DFT results

compound & space group & system & functional & calculated E_gap [eV] \\
\hline
ZrFe4Al8 & I4/mmm, No. 139 & FM spin arrangement & WC & 0.00 \\
BiCl & C2/m, No. 12 & - & DFT-HSE06 & 1.01 \\
HgSc2Se4 & Fd-3m & start: HSE06 & GW (G0W0@HSE06) & 1.07 \\
C3H4SeS & P-1, No. 2 & - & PBE+D3 & 1.03 \\
NiMnF6 & R-3 & - & r2SCAN+U & 2.71 \\
NaAlP8 & C2 & - & DFT-HSE06 & 0.34 \\
MgAu2F8 & P-1, No. 2 & - & DFT-HSE06 & 3.37 \\
RbBaIrH6 & R-3m, No. 166 & - & DFT-HSE06 & 4.36 \\
GeF2 & Fm-3m, No. 225 & - & DFT (LDA) & 3.68 \\
AlBN2 & P-4m2 & +1.5% shear strain between [001] and [100] & HSE06@PBE & 3.95 \\
BaSrO2 & R-3m, No. 166 & - & DFT-HSE06 & 4.20 \\
Li3GaF6 & Cm, No. 8 & - & DFT-r2SCAN & 7.62 \\